With r²SCAN+rVV10, we obtain for Ba6PdAs2N (P21/c, #14) an electric field gradient V_zz at As of -3.73 ×10²¹ V/m², an As quadrupolar asymmetry parameter η_Q of 0.47, a modulus of the arsenic nuclear quadrupole coupling e²Qq/h of 28.1 MHz, a maximum arsenic nuclear quadrupole resonance (NQR) frequency of 14.5 MHz, an electric field gradient V_zz at N of 1.17 ×10²¹ V/m² and a N quadrupolar asymmetry parameter η_Q of 0.69. With r²SCAN, we obtain for NaPdO(AsO4) (C2/c, #15) an electric field gradient V_zz at Na of 1.90 ×10²¹ V/m², a Na quadrupolar asymmetry parameter η_Q of 0.23, a modulus of the sodium nuclear quadrupole coupling e²Qq/h of 4.78 MHz, a maximum sodium nuclear quadrupole resonance (NQR) frequency of 2.41 MHz, an electric field gradient V_zz at As of -1.50 ×10²¹ V/m² and an As quadrupolar asymmetry parameter η_Q of 0.69.